{"formula": "alpha-NaFeO2-type SrHfN2", "sg": "No. 166", "xc": "HSE", "calculated least direct gap [eV]": 1.86, "calculated band gap with spin-orbit coupling [eV]": 1.13}
{"formula": "(SOF2)(CSF4)", "sg": "No. 1", "xc": "HSE", "calculated least direct gap [eV]": 4.66}
{"formula": "CaBiO2Br", "sg": "No. 63", "xc": "HSE", "calculated least direct gap [eV]": 4.69, "density [g/cm³]": 6.00, "energy above competing phases [meV/atom]": 12}
{"formula": "Pd3SeS5", "sg": "P21", "xc": "HSE", "calculated least direct gap [eV]": 1.79}
{"formula": "LiLuTi2O6", "sg": "No. 146", "xc": "HSE", "calculated least direct gap [eV]": 5.49, "density [g/cm³]": 5.46, "energy above competing phases [meV/atom]": 17}
{"formula": "AlPO4", "sg": "Amm2", "xc": "GGA-PBE", "calculated least direct gap [eV]": 3.27}
{"formula": "Lu2BiO3F3", "sg": "No. 44", "xc": "HSE", "calculated least direct gap [eV]": 5.06, "density [g/cm³]": 9.07, "energy above competing phases [meV/atom]": 37}
{"formula": "Li3SrAlTe4", "sg": "No. 215", "xc": "HSE", "calculated least direct gap [eV]": 2.78}
{"formula": "CsPbCl3", "sg": "C2/c", "xc": "HSE", "calculated least direct gap [eV]": 4.76}
{"formula": "HgAsO3", "sg": "No. 162", "xc": "HSE", "calculated least direct gap [eV]": 2.88}
{"formula": "MgTe2", "sg": "No. 58", "xc": "GGA-PBE", "calculated least direct gap [eV]": 0.75}
{"formula": "M-Nb2O5", "sg": "I4/mmm", "xc": "HSE", "calculated least direct gap [eV]": 3.26, "experiment": "Nb2O5 (orthorhombic, Pbam): band gap = 3.5 eV"}